DFT results

W3Ta2TiAl2 (Pm) | EAM (force field) | unit-cell volume (8 atoms) 140.2 Å³
hexagonal Sc₃ZnC (P6₃/m, #176) | MACE-MPA-0 (machine-learned potential) (remark: doubtful) | unit cell volume 182.5 Å³ | number of atoms in the cell 10
monoclinic ZnGa₆SiN₈ (Pm, #6) | GFN1-xTB (tight binding) | volume of the unit cell (Z = 1) 203.8 Å³
tetragonal Tl₂SiBrI₅ (I4mm, #107) | MACE-MPA-0 (machine-learned potential) | unit-cell volume (18 atoms) 708.7 Å³
CsGeI2Cl (Cm) | HSEsol | volume of the unit cell 390.8 Å³ | number of atoms in the cell 10 | volume per atom 39.08 Å³
FeHfTe (P-3m1) | r²SCAN+rVV10 | unit cell volume 140.5 Å³ | number of atoms in the cell 6
orthorhombic LiAlHf₂O₆ (Pmm2, #25) | PBE | unit cell volume 129.3 Å³ | number of formula units Z 1
monoclinic NaBaBO₃ (C2/m, #12) | r²SCAN+rVV10 | unit cell volume (24 atoms) 318.2 Å³
β-CoAl | r2SCAN | cell volume 22.50 Å³ | number of atoms in the cell 2
monoclinic Rb₃SmY₂Se₆ (C2/m, #12) | r²SCAN+rVV10 | unit-cell volume 733.0 Å³ | number of formula units Z 2 | volume per atom 30.54 Å³
tetragonal Mo₂RhCo (P4/mmm, #123) | r2SCAN | unit-cell volume 54.65 Å³ | number of atoms in the cell 4
tetragonal WO₃ (P4/nmm, #129) | r²SCAN+rVV10 | cell volume (Z = 2) 111.4 Å³
monoclinic Ca₅N₂SeS (Cm, #8) | PBEsol | unit cell volume (18 atoms) 373.8 Å³
orthorhombic La₂Au₃Ga (Pmm2, #25) | PET-OMAD-S (machine-learned potential) (remark: doubtful: it relaxed to a cell whose proportions differ from the given one's by over 8%) | cell volume V (6 atoms) 136.9 Å³
Na3VO4 (I-42m) | r2SCAN | unit cell volume 235.5 Å³ | number of atoms in the cell 16
villiaumite (NaF) | PBEsol | volume of the conventional unit cell 100.2 Å³ | number of formula units Z 4